Calculations on calcium silicon nitride (CaSiN₂) in I4̄2d, no. 122 with r2SCAN yield an elastic constant (C11) of 358 GPa, an elastic constant (C12) of 70.7 GPa, an elastic constant (C13) of 115 GPa, an elastic constant (C33) of 145 GPa, an elastic constant (C44) of 119 GPa and an elastic constant (C66) of 53.9 GPa.
Calculations on InMg₂ in Immm, no. 71 with r2SCAN yield an elastic constant (C44) of 16.9 GPa, an elastic constant (C55) of 18.3 GPa and an elastic constant (C66) of 13.9 GPa.
With r2SCAN, we obtain for Mn₂Zr₂Si₂C in C2/m, no. 12 an elastic constant (C44) of 148 GPa, an elastic constant (C55) of 93.3 GPa, an elastic constant (C66) of 105 GPa, an elastic constant (C15) of 12.4 GPa, an elastic constant (C25) of -4.1 GPa and an elastic constant (C35) of -16.3 GPa.
Calculations on RuCs₄O₄ in C2/m, no. 12 with r2SCAN+rVV10 yield an elastic constant (C44) of 9.0 GPa, an elastic constant (C55) of 14.4 GPa, an elastic constant (C66) of 10.5 GPa, an elastic constant (C15) of 5.5 GPa, an elastic constant (C25) of 2.1 GPa and an elastic constant (C35) of 10.1 GPa.
With r2SCAN, we obtain for boron carbide (B₄C) in Cm, no. 8 an elastic constant (C11) of 522 GPa, an elastic constant (C12) of 96.9 GPa, an elastic constant (C13) of 92.2 GPa, an elastic constant (C22) of 569 GPa, an elastic constant (C23) of 88.3 GPa and an elastic constant (C33) of 576 GPa.
Calculations on rhombohedral tungsten disulphide with r2SCAN+rVV10 yield an elastic constant (C11) of 257 GPa, an elastic constant (C12) of 60.2 GPa, an elastic constant (C13) of 12.7 GPa, an elastic constant (C33) of 45.1 GPa, an elastic constant (C44) of 15.4 GPa and an elastic constant (C14) of 3.7 GPa.
Calculations on Ag₂SiTe₂Se in Cmc2₁, no. 36 with r2SCAN+rVV10 and r2SCAN yield an elastic constant (C11) of 60.7 GPa, an elastic constant (C12) of 43.2 GPa, an elastic constant (C13) of 37.2 GPa, an elastic constant (C22) of 70.1 GPa, an elastic constant (C23) of 37.7 GPa and an elastic constant (C33) of 77.1 GPa.
With r2SCAN, we obtain for ScRhSi in P-62m an elastic constant (C11) of 285 GPa, an elastic constant (C12) of 97.4 GPa, an elastic constant (C13) of 119 GPa, an elastic constant (C33) of 226 GPa and an elastic constant (C44) of 103 GPa.
Calculations on PtMg₃ in P6₃cm, no. 185 with r2SCAN yield an elastic constant (C11) of 121 GPa, an elastic constant (C12) of 57.3 GPa, an elastic constant (C13) of 51.5 GPa, an elastic constant (C33) of 119 GPa and an elastic constant (C44) of 22.2 GPa.
With r2SCAN, we obtain for Sr2BiScO6 in P21/c an elastic constant (C44) of 84.9 GPa, an elastic constant (C55) of 77.2 GPa, an elastic constant (C66) of 78.8 GPa, an elastic constant (C15) of 1.5 GPa, an elastic constant (C25) of 0.7 GPa and an elastic constant (C35) of -0.7 GPa.
Calculations on V4Ga2CN in P-3m1 with r2SCAN yield an elastic constant (C11) of 334 GPa, an elastic constant (C12) of 77.1 GPa, an elastic constant (C13) of 146 GPa, an elastic constant (C33) of 330 GPa, an elastic constant (C44) of 153 GPa and an elastic constant (C14) of -3.0 GPa.
With r2SCAN, we obtain for V2Te3 in P-1 an elastic constant (C44) of 30.2 GPa, an elastic constant (C55) of 26.4 GPa, an elastic constant (C66) of 37.9 GPa, an elastic constant (C15) of 6.4 GPa and an elastic constant (C16) of -6.2 GPa.
Calculations on FeYSi₂ in P2₁/m, no. 11 with r2SCAN yield an elastic constant (C11) of 235 GPa, an elastic constant (C12) of 67.4 GPa, an elastic constant (C13) of 29.7 GPa, an elastic constant (C22) of 209 GPa, an elastic constant (C23) of 54.1 GPa and an elastic constant (C33) of 188 GPa.
Calculations on C₁₀H₆F₄O₄ in P2₁/c, no. 14 with r2SCAN+rVV10 yield an elastic constant (C11) of 28.1 GPa, an elastic constant (C12) of 13.6 GPa, an elastic constant (C13) of 7.0 GPa, an elastic constant (C22) of 18.9 GPa, an elastic constant (C23) of 11.6 GPa and an elastic constant (C33) of 18.3 GPa.
Calculations on Al₅RuFe₄ in P4/mmm, no. 123 with r2SCAN yield an elastic constant (C11) of 223 GPa, an elastic constant (C12) of 113 GPa, an elastic constant (C13) of 80.7 GPa, an elastic constant (C33) of 339 GPa, an elastic constant (C44) of 106 GPa and an elastic constant (C66) of 153 GPa.
Calculations on TbAuGe in P63mc with r2SCAN yield an elastic constant (C11) of 189 GPa, an elastic constant (C12) of 95.5 GPa, an elastic constant (C13) of 68.2 GPa, an elastic constant (C33) of 118 GPa and an elastic constant (C44) of 60.4 GPa.